{"formula": "Cs2H6KSc", "sg": "Fm-3m", "xc": "MACE-MPA-0 (machine-learned potential)", "unit cell volume [Å³]": 814.9, "number of atoms in the cell": 40}
{"formula": "F6Ge2Pb", "sg": "C2/m", "xc": "SevenNet-l3i5 (machine-learned potential)", "remark": "doubtful: it relaxed to a cell whose proportions differ from the given one's by over 8%", "unit cell volume (Z = 2) [Å³]": 328.0}